First-principles data

We ran r2SCAN on BaIrO4 (C2/c, No. 15) and found that its mean distance from Ba to its 6 nearest neighbours is 2.699 Å.